Simulation summary

DD-RSH-CAM gives Te vacancy in AgGaTe2 (space group I-42d) a ZPL (h⁺ capture at q = -1) of 0.85 eV and an average phonon energy for hole capture in charge state -1 of 13 meV.